First-principles data

* Lu2PtO4 (Cmce): DFT (r2SCAN) volume of the unit cell (Z = 4) 354.8 Å³